{"formula": "Sc3Ge", "sg": "P6_3/mmc", "xc": "r2SCAN", "unit cell volume [Å³]": 163.8, "number of atoms in the cell": 8, "volume per atom [Å³]": 20.48}
{"formula": "Pb4CaBa", "sg": "Pnma", "xc": "r2SCAN", "unit cell volume [Å³]": 814.5, "number of formula units Z": 4}
{"formula": "BeHgCuS3", "sg": "Imm2", "xc": "r2SCAN", "unit cell volume (Z = 2) [Å³]": 224.3}
{"formula": "rock-salt YSe", "sg": "Fm-3m", "xc": "r2SCAN", "unit cell volume [Å³]": 191.1, "number of formula units Z": 4}
{"formula": "CoFe2Mn", "sg": "Pmm2", "xc": "PBEsol", "unit cell volume [Å³]": 86.62, "number of formula units Z": 2}
{"formula": "PbSn3S4", "sg": "Pm-3m", "xc": "r2SCAN", "unit cell volume [Å³]": 200.6, "number of atoms in the cell": 8, "volume per atom [Å³]": 25.08}
{"formula": "NiPtSi2", "sg": "Pmn2_1", "xc": "AM05", "unit cell volume [Å³]": 106.7, "number of formula units Z": 2, "volume per atom [Å³]": 13.34}
{"formula": "GaPdZr", "sg": "P6_3/mmc", "xc": "PET-OMat-S (machine-learned potential)", "unit cell volume [Å³]": 103.5, "number of formula units Z": 2}
{"formula": "WMoRu6", "sg": "P-6m2", "xc": "MACE-MPA-0 (machine-learned potential)", "unit cell volume [Å³]": 115.9, "number of formula units Z": 1, "volume per atom [Å³]": 14.48}
{"formula": "AuCuBa2", "sg": "P6_3/mmc", "xc": "optB88-vdW", "unit cell volume [Å³]": 294.4, "number of atoms in the cell": 8}
{"formula": "W3Nb", "sg": "Immm", "xc": "r2SCAN", "unit cell volume (8 atoms) [Å³]": 130.7}
{"formula": "Pt4PdAu", "sg": "P2/m", "xc": "MACE-MPA-0 (machine-learned potential)", "unit cell volume [Å³]": 95.97, "number of formula units Z": 1}